Calculated properties

Crystal; Space group; Case; Theory; Remark; Result
LaTa3O9; C2/m, no. 12; hole carriers; HSE06 with spin–orbit coupling; -; "peak thermoelectric power factor per relaxation time at 300 K 17 ×10¹⁰ W/(m K² s); peak thermoelectric power factor per relaxation time at 600 K 24 ×10¹⁰ W/(m K² s); peak thermoelectric power factor per relaxation time at 900 K 31 ×10¹⁰ W/(m K² s)"
WMoIrCo; Pmmm, no. 47; -; DFT-LDA; -; lowest zone-center optical phonon frequency (negative if imaginary) 128.7 cm-1
C10H7Sb3; P-1; -; rVV10; -; lowest zone-center optical phonon frequency (negative if imaginary) 22.34 cm-1
Rh7Zn; Fm-3m, no. 225; -; r²SCAN; -; volume per atom 13.7 A^3/atom
BaSnTeO6; P312, no. 149; -; r²SCAN; signs depend on the cell's orientation; "piezoelectric constant e14 -0.01 C/m2; piezoelectric constant e22 0.18 C/m2"
Na6IrO6(O2); P-1; -; r²SCAN; -; "avg. Bader vol. (Na) 8.1 Å3; avg. Bader vol. (Ir) 10.3 Å3; avg. Bader vol. (O) 15.5 Å3"
Cu2ZnAlS4; I-42m, no. 121; -; r²SCAN; -; bulk modulus B0 84 GPa
TiRhIrPt; Pmmm, no. 47; -; r²SCAN; -; "R(450 nm) 68 %; R(550 nm) 64 %; R(633 nm) 65 %; R(650 nm) 65 %"
C2H4CdN8O2; P-1; -; r2SCAN+rVV10; -; "electron DOS effective mass 6.7 m₀; effective density of states in the conduction band at 300 K 4.3e+20 cm^-3; energy distance from the lowest conduction band to the next 0.04 eV; effective mass (holes) 3.2 m₀; m*_DOS,h 3.7 m₀; effective density of states at the valence band edge at 300 K 1.8e+20 cm^-3"
CuAu-type NbIr(100)/tetragonal Bi2O2Te(103), fit 2; -; -; r2SCAN+rVV10 with HSE06 band edges; this method failed a lab check: a barrier's change between two metals on one substrate; hole injection barrier 0.704 eV
CdZnSi2P4; I-4; In on Cd's site; HSE; -; "(+/0) donor level above the valence band 2.09 eV; (+/0) donor level below the conduction band 0.04 eV"
RhTiF6; P-1, no. 2; -; HSE; -; largest absolute integrated magnetization in any Rh atomic sphere 0.70 μ_B
Rb3Y3NpSe8; R-3m; -; r2SCAN+rVV10; -; "hull distance 9 meV per atom; cohesive energy 4.76 eV per atom; density ρ 4.81 g/cm3; E_form (SOC) -1.951 eV per atom"
α-(UO2)2(C2O4)(OH)2·2H2O; -; -; HSE; -; "calculated direct band gap 4.28 eV; calculated band-gap energy (incl. SOC) 4.06 eV; calculated minimum direct band gap with spin-orbit coupling 4.09 eV"
NbVO5; Pnma, no. 62; hole carriers; r2SCAN with spin–orbit coupling; -; "peak thermoelectric power factor per relaxation time at 300 K 11 ×10¹⁰ W/(m K² s); peak thermoelectric power factor per relaxation time at 600 K 20 ×10¹⁰ W/(m K² s); peak thermoelectric power factor per relaxation time at 900 K 24 ×10¹⁰ W/(m K² s)"
MnNb4O12; P1, no. 1; -; r2SCAN+U; -; "bulk/shear modulus ratio 1.55; longitudinal sound velocity vL 5.87 km s⁻¹; transverse speed of sound 3.45 km s⁻¹; vm 3.83 km s⁻¹; ΘD 491 K; κph,min 1.3 W/mK"
In2V3Cl8; P63mc, no. 186; -; HSE; -; calculated band gap 2.68 eV
Pnma TcP3(100) on Pm-3m K3OI(100); -; -; r2SCAN+rVV10 with HSE06 band edges; -; "valence-band edge of TcP3 above that of K3OI 0.446 eV; conduction-band edge of TcP3 above that of K3OI -0.960 eV"
Hf2TiIn; P4/mmm, no. 123; -; r²SCAN; -; "interband imaginary permittivity ε″ at 3 eV 12; interband imaginary permittivity ε″ at 5 eV 8.4"
Ag(111)/Li2O(110) stack; -; -; r2SCAN+rVV10; this method failed a lab check: a work of adhesion's change between two substrates; "work of interfacial separation per unit area 0.87 J/m2; min(W_sep, 2γ_metal) 0.87 J/m2; contact angle (CA) 107 °"
KTiCl4; C2/c, no. 15; -; r2SCAN+U+rVV10; -; "electron effective mass in a direction tilted 2 degrees from the c axis 2.6 m₀; me* along b 9.1 m₀; conduction-band effective mass 2° off the bc-plane normal 20 m₀"
FeCo2Al3 (103); P4/mmm, no. 123; FeCo2Al3-terminated, with FeCo2Al3 beneath; r²SCAN; -; "site-projected magnetic moment of the outermost Co atoms 1.13 μ_B; site-projected magnetic moment of the outermost Fe atoms 2.64 μ_B"
KEuZnS3; Cmcm, no. 63; -; r2SCAN+rVV10; -; net magnetization 1.00 μB per atom
zirconium(II) chloride; P63/mmc, no. 194; -; r2SCAN+rVV10; -; barrier height for layer gliding 1.13 meV/Å²
C54 RuAl2(111) on top of cubic C(111); -; -; r2SCAN+rVV10 with HSE06 band edges; -; "valence-band edge of RuAl2 above that of C 1.35 eV; conduction-band edge of RuAl2 above that of C -3.36 eV"
AgGa3(BO3)4; R32, no. 155; -; r²SCAN; -; "avg. Bader vol. (Ag) 15.1 Å3; avg. Bader vol. (Ga) 6.8 Å3; avg. Bader vol. (B) 1.4 Å3; avg. Bader vol. (O) 12.5 Å3"
Ti3Pd5; P4/mmm; -; r²SCAN; -; "axial strain εa (%) at a volume strain of 1% 0.34; per cent change in c-axis length for a unit-cell volume change of 1 per cent 0.32"
K4Pa3UO12; Im-3m; -; r²SCAN; -; "distance between the nearest uranium and oxygen atoms 2.16 Å; distance between the nearest protactinium and oxygen atoms 2.17 Å; distance between the nearest potassium and oxygen atoms 3.07 Å"
ordered MgS0.5Se0.5; I-42d, no. 122; -; PET-OMat-S (machine-learned potential); -; ΔEf -1.33 eV per atom
CI3F3Sn; C2/m, no. 12; -; r2SCAN+D3(BJ); -; volume per atom 31.2 A^3/atom
TlTiVO6; P42nm, no. 102; -; r²SCAN; -; "electron DOS effective mass 1.4 m₀; effective density of states in the conduction band at 300 K 4.2e+19 cm^-3; energy distance from the lowest conduction band to the next 0.44 eV; effective mass (holes) 2.0 m₀; m*_DOS,h 2.0 m₀; effective density of states at the valence band edge at 300 K 6.9e+19 cm^-3"
L12 YPt3; Pm-3m, no. 221; -; r²SCAN; -; "per-atom electron population of the occupied Y(4d) states 2.2; normalized first moment of the occupied Y 4d projected density of states about EF -3.35 eV; per-atom electron population of the occupied Pt(5d) states 9.0; normalized first moment of the occupied Pt 5d projected density of states about EF -3.01 eV"